cubic ScMnPdPt (space group No. 216) | r²SCAN | magnetization M: 1.15 Bohr magnetons per atom
orthorhombic Nb₃Co₃Pt₂ (space group No. 25) | EV93 | magnetization M: 0.44 Bohr magnetons per atom
orthorhombic Ba₃NiTe₄ (space group No. 47) | r²SCAN (remark: the magnetic order is undecided) | magnetization M: 0.07 Bohr magnetons per atom
GeSbAsSe5 (space group C2) | r2SCAN+rVV10 | magnetization M: 0.00 Bohr magnetons per atom
tetragonal Ni₂RhPt₉ (space group No. 123) | r²SCAN | magnetization M: 0.49 Bohr magnetons per atom
rhombohedral Ti₅Au₄C₄ (space group No. 166) | r²SCAN | magnetization M: 0.00 Bohr magnetons per atom
rhombohedral SrBiFeNbO₆ (space group No. 146), -2.25% biaxial strain in (0001), no Poisson relaxation | PBEsol+U | magnetization M: 0.40 Bohr magnetons per atom
Zr3O (space group P6222) | r²SCAN | magnetization M: 0.00 Bohr magnetons per atom
Ba3MnSb2O6 (space group P-3m1), at 6 GPa | r2SCAN+rVV10 | magnetization M: 0.37 Bohr magnetons per atom
orthorhombic Mn₂PuS₄ (space group No. 63) | r²SCAN | magnetization M: 2.00 Bohr magnetons per atom
trigonal Mn₃SbAs (space group No. 156) | HSE06+D3 | magnetization M: 0.00 Bohr magnetons per atom
monoclinic Li₅NbO₅ (space group No. 12) | r²SCAN | magnetization M: 0.00 Bohr magnetons per atom
orthorhombic HgZn₂SeS₂ (space group No. 36) | r2SCAN+rVV10 | magnetization M: 0.00 Bohr magnetons per atom
Y13HfGe7Se7 (space group P-1) | HSE06 | magnetization M: 0.00 Bohr magnetons per atom
triclinic Ag₈Zn₃CoSc₄F₂₈ (space group No. 2) | r²SCAN (remark: the magnetic order is undecided) | magnetization M: 0.07 Bohr magnetons per atom
orthorhombic NiNb₂O₆ (space group No. 60) | r2SCAN+U (remark: the magnetic order is undecided) | magnetization M: 0.22 Bohr magnetons per atom
rhombohedral Hf₂MnCo₃ (space group No. 166), (0001)-plane biaxial strain: -0.5% | LDA | magnetization M: 0.30 Bohr magnetons per atom
tetragonal Co₅Cu₃Be₆ (space group No. 123) | GGA-PBEsol (remark: the magnetic order is undecided) | magnetization M: 0.11 Bohr magnetons per atom
orthorhombic Y₄ScAg₃ (space group No. 47) | r²SCAN | magnetization M: 0.05 Bohr magnetons per atom
rhombohedral Sc₂Fe₃Ir (space group No. 166) | PBEsol+SOC | magnetization M: 0.78 Bohr magnetons per atom
perfluoropentacene (C₂₂F₁₄) | r2SCAN+rVV10 | magnetization M: 0.00 Bohr magnetons per atom
cubic ZrNi₄Ru (space group No. 216) | r²SCAN | magnetization M: 0.45 Bohr magnetons per atom
orthorhombic Bi₆Cr₂O₁₅ (space group No. 37) | HSE06 | magnetization M: 0.00 Bohr magnetons per atom
orthorhombic LaPt₂Au₃ (space group No. 44) | LDA | magnetization M: 0.00 Bohr magnetons per atom
triclinic CaRuO₄ (space group No. 2) | r²SCAN | magnetization M: 0.00 Bohr magnetons per atom
trigonal MnSc₂HfSe₆ (space group No. 164) | r2SCAN+rVV10 | magnetization M: 0.00 Bohr magnetons per atom
orthorhombic Hf₁₁Au₆N₆ (space group No. 63) | r²SCAN | magnetization M: 0.00 Bohr magnetons per atom
Sc5Pb3 (space group P63/mcm) | AM05 | magnetization M: 0.00 Bohr magnetons per atom
orthorhombic La₆MgFe₂ (space group No. 71) | r²SCAN | magnetization M: 0.04 Bohr magnetons per atom
cubic TaN | r2SCAN+rVV10 | magnetization M: 0.00 Bohr magnetons per atom
MoMn2Al5 (space group I4/mmm), -4.5% uniaxial strain along [100] | SCAN+rVV10 | magnetization M: 0.68 Bohr magnetons per atom
tetragonal Na₂MnGeS₄ (space group No. 82) | r²SCAN | magnetization M: 0.00 Bohr magnetons per atom